Calculated properties

r2SCAN with HSE06 band edges gives a FeGe/Si(111) Schottky contact an electron barrier of 0.46 eV and a hole barrier of 0.66 eV. r2SCAN+rVV10 with HSE06 band edges predicts that Ru(0001) on Si-ended La2SiO5(010) (X1 oxyorthosilicate structure) has an electron barrier of 2.27 eV. r2SCAN+rVV10 with HSE06 band edges gives a TiAlN2(110) (P4/mmm) [rock salt (100)] contact to As2Se3(010) (P2_1/c) (remark: this method failed a lab check: a barrier's change between two metals on one substrate) an electron barrier of 1.05 eV and a hole barrier of 0.918 eV. r2SCAN+rVV10 with HSE06 band edges predicts that a Mo5Si3(100) (I4/mcm) contact to SiC(100) (F-43m) (remark: this method failed a lab check: a barrier's change between two metals on one substrate) has an electron barrier of 0.46 eV and a hole barrier of 1.76 eV. r2SCAN with HSE06 band edges predicts that an YRh5/AlGaN2(000-1) Schottky contact (remark: this method failed its lab check) has an electron barrier of 1.73 eV and a hole barrier of 2.45 eV. r2SCAN+rVV10 with HSE06 band edges gives RuAl(110) on ZnO(10−10) (wurtzite structure) an electron barrier of 0.08 eV. r2SCAN+rVV10 with HSE06 band edges predicts that a Ru2Si(100) (Pnma) contact to CaGeN2(110) (I-42d), coincidence cell 2 (remark: this method failed a lab check: a barrier's change between two metals on one substrate) has an electron barrier of 2.19 eV and a hole barrier of 1.82 eV. r2SCAN+rVV10 with HSE06 band edges gives a Ti2AlN(0001) (P6_3/mmc) contact to C(111) (Fd-3m) (remark: this method failed a lab check: a barrier's change between two metals on one substrate) an electron barrier of 4.31 eV and a hole barrier of 0.99 eV. r2SCAN+rVV10 with HSE06 band edges gives CuAu(101) on top of rhombohedral trifluoride-type AlF3(10−10) an electron barrier of 2.93 eV. r2SCAN with HSE06 band edges predicts that a Mg2Er/6H-SiC(000-1) Schottky contact (remark: this method failed its lab check; 4f levels left out) has an electron barrier of 1.30 eV and a hole barrier of 1.61 eV. r2SCAN+rVV10 with HSE06 band edges gives Pb(111) on top of TiO2(101) (anatase type) an electron barrier of 0.238 eV. r2SCAN+rVV10 with HSE06 band edges predicts that a Pd(110) (Fm-3m) contact to Bi2O2Se(103) (I4/mmm) (remark: this method failed a lab check: a barrier's change between two metals on one substrate) has an electron barrier of 0.0328 eV and a hole barrier of 0.916 eV.